Compound & Space group & System & Functional & Result \\
\hline
orthorhombic ZrCoP & Pnma & - & DFT-r2SCAN & Zr 4d partial density of states at the Fermi level per eV per Zr atom 0.12; Co 3d partial density of states at the Fermi level per eV per Co atom 0.26; P 3p partial density of states at the Fermi level per eV per P atom 0.030 \\
wurtzite GaN & P63mc & B on Ga's site next to Ca on Ga's site & DFT-r2SCAN & minimum computed energy of the pair at 4.5 Å relative to the pair at its shortest separation (total charge -1) 0.37 eV \\
triclinic C18H36B20Cu2 & P-1 & - & r2SCAN+rVV10 & EFG V_zz (Cu) -11.2 ×10²¹ V/m²; EFG asymmetry parameter η at the Cu site 0.14; magnitude of C_Q(Cu) 59.3 MHz; highest ν_NQR(Cu) 29.8 MHz \\
tetragonal NiIr3Zn4 & I4/mmm & - & DFT-r2SCAN & spectral width of the indefinite-permittivity range 0.00 eV; average interband ε₂ between 800 and 2500 nm 25 \\
trigonal Ba3SrTa2O9 & P-3m1 & - & DFT-r2SCAN & magnitude of C_Q(Ta) 599 MHz; highest ν_NQR(Ta) 128 MHz \\
orthorhombic In2GaBSb2P2 & Pmm2 & - & DFT-HSE06 & mean density of states in a window of roughly ±0.4 eV centred on E_F 0.080 states/eV per atom; mixing energy relative to In2GaBSb4 and In2GaBP4 in the Pmm2 structure 88.61 meV/atom \\
trigonal YbMg2Sb2 & P-3m1 & - & r2SCAN+rVV10 & electronic density of states at the Fermi level N(E_F) 0.17 per eV per atom \\
tetragonal Ca4SiP & P4/mmm & - & DFT-r2SCAN & R at λ = 450 nm 30 %; R at λ = 550 nm 29 %; R at λ = 633 nm 27 %; R at λ = 650 nm 27 % \\